formula  space group  functional  remark  result
tetragonal C1 Co1 Mg1 Ni2  P4/mmm  AM05  -  cell volume (5 atoms) 52.86 Å³
tetragonal Al6 Sc1 Ti1  P4/mmm  GGA-PBEsol  -  cell volume (Z = 1) 129.0 Å³
cubic Mg6 Se8 Ti1  Fm-3m  GGA-PBEsol  -  cell volume (Z = 4) 1269 Å³
hexagonal Au1 Na3 O3 Zn2  P-62m  r2SCAN+rVV10  -  cell volume (Z = 1) 164.2 Å³
monoclinic Cs1 In1 Pt2  C2/c  r²SCAN  -  cell volume 412.3 Å³; number of formula units Z 4
LiMgAs  F-43m  PBEsol+D3  -  cell volume (12 atoms) 230.5 Å³
rock-salt MgSe  Fm-3m  r²SCAN  -  cell volume 163.2 Å³; number of atoms in the cell 8
NiCo3Si8  Cmmm  PET-OMat-S (machine-learned potential)  -  cell volume (24 atoms) 308.4 Å³; volume per atom 12.85 Å³
La4InSnGe4  P4/m  GGA-PBEsol  -  cell volume 254.2 Å³; number of atoms in the cell 10
FeAlBr6  R3  r²SCAN  -  cell volume (hexagonal axes, Z = 3) 691.7 Å³
BaPt3Cu2  P6/mmm  HSE12s+SOC  -  cell volume (6 atoms) 108.7 Å³; volume per atom 18.11 Å³
orthorhombic Na2 O4 Se1  Fddd  r2SCAN+rVV10  -  cell volume (56 atoms) 755.4 Å³
BaBO2Cl  P21  r²SCAN  -  cell volume 190.9 Å³; number of formula units Z 2
orthorhombic Ag1 Al2 Cu1 Se4  Amm2  r²SCAN  -  cell volume 369.2 Å³; number of atoms in the cell 16
rhombohedral Hg4 Mg1 Se5  R3m  rev-vdW-DF2  -  cell volume (hexagonal axes) 899.0 Å³; number of formula units Z 3
orthorhombic Hf1 O8 Si1 Zr2  Pmm2  GGA-PBEsol  -  cell volume 125.9 Å³; number of formula units Z 1
monoclinic Mn1 O6 Tb1 W1  P2_1/c  r2SCAN+U  -  cell volume (Z = 4) 421.2 Å³; volume per atom 11.70 Å³
tetragonal Ag1 Au1 Cs10 O4 Te2  I4/mmm  GGA-PBEsol  -  cell volume 1359 Å³; number of atoms in the cell 36; volume per atom 37.74 Å³
Tl3SO4F  P-43m  GGA-PBEsol  -  cell volume (9 atoms) 170.4 Å³
rhombohedral C1 Na6 Se1  R-3m  SevenNet-l3i5 (machine-learned potential)  doubtful: it relaxed to a cell whose proportions differ from the given one's by over 8%  cell volume (hexagonal axes, Z = 3) 687.5 Å³
zinc-blende GaSb  F-43m  PET-MAD-S 1.6+D3(BJ) (machine-learned potential)  -  cell volume 227.3 Å³; number of formula units Z 4; volume per atom 28.42 Å³
monoclinic Ga1 O6 Sn1 Ta1  P2/c  r2SCAN+rVV10  -  cell volume 398.9 Å³; number of formula units Z 4
tetragonal Al1 O6 Sr2 Ta1  I4/m  HSE06  -  cell volume (Z = 2) 235.3 Å³; volume per atom 11.77 Å³
tetragonal Hf1 Sc3 Zn4  P4/mmm  WC  -  cell volume (Z = 1) 142.4 Å³; volume per atom 17.80 Å³